According to DFT-PBEsol, AsPSn2 [R3m] (remark: doubtful) has a direction-averaged optical dielectric constant of 11.23 and a polarization-averaged long-wavelength refractive index of 3.352.
According to AK13, aluminum hafnium oxide (Al2HfO5) [Cmcm] has a direction-averaged optical dielectric constant of 3.175 and a polarization-averaged long-wavelength refractive index of 1.782.
At the r2SCAN+D3(BJ) level, Ga2SiSe [I-42d] shows a direction-averaged optical dielectric constant of 10.97 and a polarization-averaged long-wavelength refractive index of 3.312.
At the DFT (r2SCAN) level, ScAsS3Se [P1] (remark: doubtful) shows a direction-averaged optical dielectric constant of 6.707 and a polarization-averaged long-wavelength refractive index of 2.590.
According to AK13, RaMgPH [P3m1] has a direction-averaged optical dielectric constant of 5.587, a polarization-averaged long-wavelength refractive index of 2.364 and an optical anisotropy Δn (ne − no) of -0.063.
According to DFT (r2SCAN), Cl4Cs2I2Te [I4/mmm] has a direction-averaged optical dielectric constant of 3.785 and a polarization-averaged long-wavelength refractive index of 1.946.
At the DFT-PBEsol level, BrCoO6Sr [P312] (remark: doubtful) shows a direction-averaged optical dielectric constant of 7.992 and a polarization-averaged long-wavelength refractive index of 2.827.
According to DFT-PBEsol, Hf3TiO8 [Immm] (on the lattice of Hf3SiO8) has a direction-averaged optical dielectric constant of 5.475 and a polarization-averaged long-wavelength refractive index of 2.340.